Simulation summary

rev-vdW-DF2 run on WNb3STe7 [Pm] finished: volume of the unit cell = 303.8 Å³, number of atoms in the cell = 12, volume per atom = 25.32 Å³
DFT-r2SCAN run on Zr₂Rh₆B [Fm-3m, cubic] finished: volume of the unit cell (36 atoms) = 514.8 Å³
DFT-PBE run on RuCo [R-3m] finished: volume of the unit cell (hexagonal axes) = 74.76 Å³, number of atoms in the cell = 6
SevenNet-0 (machine-learned potential) run on Mn2IrCo2CuAl2 [I222] finished: volume of the unit cell = 404.7 Å³, number of formula units Z = 4